Task: estimate the HSE06 result for RbInSnCl4 (space group I4mm).
Answer: computed lowest direct bandgap 2.06 eV, bandgap calculated with spin–orbit coupling (SOC) 1.84 eV and computed SOC-corrected minimum direct gap 1.84 eV

Task: estimate the HSE06 result for IrCsS2 (space group R-3m).
Answer: computed lowest direct bandgap 2.47 eV, bandgap calculated with spin–orbit coupling (SOC) 2.27 eV and computed SOC-corrected minimum direct gap 2.46 eV

Measurements on Sn2ZnNa2S6 (Fdd2) find a band gap of 2.71 eV (orthorhombic).
Task: estimate the optB86b-vdW result for Sn2ZnNa2S6 (space group Fdd2).
Answer: computed lowest direct bandgap 1.65 eV

Task: estimate the HSE06 result for In3O3N (space group R-3m).
Answer: computed lowest direct bandgap 1.34 eV and bandgap calculated with spin–orbit coupling (SOC) 1.34 eV

Q: What does HSE06 give for UBaP2S8 (space group P42/mbc)?
A: The computed lowest direct bandgap is 2.58 eV.

Task: estimate the HSE06 result for Ba2GaSbO (space group P21/m).
Answer: computed lowest direct bandgap 0.69 eV, bandgap calculated with spin–orbit coupling (SOC) 0.50 eV and computed SOC-corrected minimum direct gap 0.67 eV

Task: estimate the HSE06 result for α-Tl2Te2O5.
Answer: computed lowest direct bandgap 3.48 eV, bandgap calculated with spin–orbit coupling (SOC) 3.28 eV and computed SOC-corrected minimum direct gap 3.36 eV

Q: What does r²SCAN+U give for Sc8Ni2BaO15 (space group Cmc21)?
A: The computed lowest direct bandgap is 4.09 eV.

Task: estimate the HSE06 result for InCrO3 (space group Pnma).
Answer: computed lowest direct bandgap 3.32 eV and bandgap calculated with spin–orbit coupling (SOC) 3.06 eV

Task: estimate the HSE06 result for C16H12NiO12 (space group P-1).
Answer: computed lowest direct bandgap 3.38 eV

Task: estimate the r²SCAN+rVV10 result for BaBiS2F (space group Pmn21).
Answer: computed lowest direct bandgap 1.29 eV

Q: What does HSE06 give for Zn2SiO5 (space group Imm2)?
A: The computed lowest direct bandgap is 4.40 eV and the bandgap calculated with spin–orbit coupling (SOC) is 4.38 eV.

Task: estimate the HSE06 result for AuI (space group Cmme).
Answer: computed lowest direct bandgap 2.73 eV, bandgap calculated with spin–orbit coupling (SOC) 1.67 eV and computed SOC-corrected minimum direct gap 2.50 eV

Task: estimate the HSE06 result for ordered SrTe0.8S0.2 (space group I4/mmm).
Answer: computed lowest direct bandgap 2.48 eV, bandgap calculated with spin–orbit coupling (SOC) 2.14 eV and computed SOC-corrected minimum direct gap 2.18 eV

Task: estimate the HSE06 result for HgK2Po (space group Fm-3m).
Answer: computed lowest direct bandgap 2.01 eV, bandgap calculated with spin–orbit coupling (SOC) 1.46 eV and computed SOC-corrected minimum direct gap 1.46 eV

Q: What does HSE06 give for Eu2K5Si4O13F (space group P21/m)?
A: The computed lowest direct bandgap is 3.35 eV.